{"compound": "As2Li3Ra", "space_group": "#12", "method": "DFT (r2SCAN)", "electron effective mass along c [m₀]": 0.30, "electron effective mass along [010] [m₀]": 0.69, "m_e* (⊥ bc) [m₀]": 28}
{"compound": "Na3Se6TaTl2", "space_group": "#12", "method": "r²SCAN+rVV10", "mean Bader charge on sodium atoms [e]": 0.86, "mean Bader charge on thallium atoms [e]": 0.69, "mean Bader charge on tantalum atoms [e]": 1.96, "mean Bader charge on selenium atoms [e]": -0.99}
{"compound": "Ag2In4Se7", "space_group": "C2", "method": "a fit to the RPA's screening (on r²SCAN's bands)", "screening wavenumber [Å⁻¹]": 1.17}
{"compound": "SrSnSeS", "space_group": "Pmm2", "method": "r²SCAN and r²SCAN+rVV10", "remark": "has imaginary modes", "ε_inf": 11.8, "n": 3.43, "birefringence": 1.040, "sub-gap reflectivity R": 0.301, "electronic dipole polarizability [Å³ per formula unit]": 20.9, "highest polar LO phonon frequency [1/cm]": 231}
{"compound": "MnN3Th2", "space_group": "#71", "method": "hybrid DFT (HSE06)", "calculated band gap [eV]": 0.00}
{"compound": "MgPd4Zn2Sn", "space_group": "P4/mmm", "method": "DFT (r2SCAN)", "product of resistivity and electron mean free path along the least favourable axis [×10⁻¹⁶ Ω m²]": 11.5}
{"compound": "orthorhombic GeS2", "system": "for T = 300 K", "method": "r²SCAN+rVV10", "cubic anharmonicity of the forces at classical thermal amplitudes as a percentage of the harmonic term": 16, "percent 4-phonon contribution to τ⁻¹ of heat-carrying phonons": 35, "wave-like tunneling share of κ_L in percent": 20}
{"compound": "AgBiK2Rb3Sb", "space_group": "#160", "method": "mBEEF", "ΔE_f [eV/atom]": -0.47}
{"compound": "CrNi", "space_group": "#123", "method": "r²SCAN + SOC", "spin magnetization [T]": 0.10}
{"compound": "Nb", "space_group": "#70", "system": "pressurized to 9 GPa", "method": "DFT (PBEsol)", "frequency of the lowest Γ-point optical mode (negative values denote imaginary frequencies) [1/cm]": 17.35}
{"compound": "AgHg2InSe4", "space_group": "#121", "method": "r²SCAN+rVV10", "ΔE_f [eV/atom]": -0.36}
{"compound": "C17H17O5P", "space_group": "P21", "system": "Cl on O's site, site 2a at 0.13 0.66 0.6, in equilibrium with the phases into which the crystal would decompose", "method": "r²SCAN+rVV10 with HSE06 band edges", "remark": "further charges may be stable", "E_form at the VBM (q = +1) [eV]": -1.15}
{"compound": "InTi2W", "space_group": "#123", "method": "DFT (r2SCAN)", "ε″ (interband, 0.5 eV)": 20, "ε″ (interband, 0.75 eV)": 28, "ε″ (interband, 1 eV)": 22, "ε″ (interband, 1.25 eV)": 23, "ε″ (interband, 1.5 eV)": 24, "ε″ (interband, 2 eV)": 23}
{"compound": "Ca2NiRh3Si4", "space_group": "P-4m2", "method": "DFT (r2SCAN)", "volume per atom [Å^3/atom]": 16.3}
{"compound": "F12KLi4Zn3", "space_group": "#204", "method": "hybrid DFT (HSE06)", "calculated spin-resolved band gap (one channel) [eV]": 7.80}
{"compound": "MgGa2Se2S2", "space_group": "R-3m", "system": "F on Se's site, in the growth that favours it most", "method": "r²SCAN+rVV10 with HSE06 band edges", "E_form at the VBM (q = +1) [eV]": 1.37, "E_form at the VBM (q = -1) [eV]": 4.33}